LaCuZnP2 [No. 156] | the study of doping limits (r2SCAN, against HSE06's band edges) | n-type doping limit below the CBM: -0.134 eV | EF − EV at the p-type doping limit: 0.04 eV
Pb3Bi2Po2S4 [No. 166] | the study of doping limits (r2SCAN+rVV10, against HSE06's band edges) | n-type doping limit below the CBM: -0.19 eV | EF − EV at the p-type doping limit: 0.38 eV
Mg2TeSe [No. 122] | the study of doping limits (r2SCAN+rVV10, against HSE06's band edges) | n-type doping limit below the CBM: -0.39 eV | EF − EV at the p-type doping limit: 0.38 eV | minimum of the electron and hole doping limits: -0.39 eV
tetragonal strontium stannate | the study of doping limits (r2SCAN, against HSE06's band edges) | n-type doping limit below the CBM: -0.91 eV | EF − EV at the p-type doping limit: 1.03 eV
lithium oxide [No. 225] | the study of doping limits (r2SCAN, against HSE06's band edges) | n-type doping limit below the CBM: 1.62 eV
copper indium telluride [No. 122] | the study of doping limits (r2SCAN, against HSE06's band edges) | n-type doping limit below the CBM: 0.22 eV | EF − EV at the p-type doping limit: -0.31 eV | minimum of the electron and hole doping limits: -0.31 eV